Computed values

Q: What does r2SCAN+DMFT at 600 K with a fixed double counting, paramagnetic give for GdCoRuGe2 (I-4m2)?
A: The Eg (DMFT, paramagnetic) is 0.0 eV, the ratio of the DMFT effective mass to the band mass is 1.10, the DMFT Sommerfeld coefficient per mole of formula units is 5.6 mJ/(mol K²), the largest DMFT instantaneous on-site magnetic moment (z component) is 1.45 μ_B and the largest long-lived local moment along one axis in paramagnetic DMFT is 0.10 μ_B.

Task: estimate the r2SCAN+DMFT at 600 K with a fixed double counting, paramagnetic result for the manganese boride Mn₇B₃ (P6₃mc) (double counting: fixed, bands: r2scan, kelvin: 600).
Answer: Eg (DMFT, paramagnetic) 0.0 eV, largest long-lived local moment along one axis in paramagnetic DMFT 1.27 μ_B and largest DMFT instantaneous on-site magnetic moment (z component) 2.35 μ_B

Task: estimate the r2SCAN+DMFT at 600 K with a fixed double counting, paramagnetic result for the nickel palladium thallium hydride NiPd₁₁Tl₄H₃ (Pmmm).
Answer: Eg (DMFT, paramagnetic) 0.0 eV, ratio of the DMFT effective mass to the band mass 1.27, DMFT Sommerfeld coefficient per mole of formula units 9.3 mJ/(mol K²), largest DMFT instantaneous on-site magnetic moment (z component) 0.97 μ_B and largest long-lived local moment along one axis in paramagnetic DMFT 0.24 μ_B

Task: estimate the r2SCAN+DMFT at 600 K with a fixed double counting, paramagnetic result for TmTiGe (P4/nmm) (remark: 4f levels left out; 4f moments left out).
Answer: Eg (DMFT, paramagnetic) 0.0 eV, ratio of the DMFT effective mass to the band mass 1.25, instantaneous local moment (DFT+DMFT) 1.623 μ_B and long-time μ_loc (DMFT) 0.30 μ_B